Task: estimate the DFT-r2SCAN result for TiCu<sub>3</sub> (No. 221) (on the lattice of TiPd3).
Answer: ⟨d<sub>NN</sub>⟩ 2.753 angstrom and average distance from the Cu site to its 12 nearest neighbors 2.753 angstrom

Task: estimate the DFT-HSE06 result for YW<sub>2</sub>MoO<sub>8</sub> (No. 13).
Answer: largest unsigned sphere-projected magnetic moment among molybdenum sites 1.66 μB and largest unsigned sphere-projected magnetic moment among tungsten sites 0.39 μB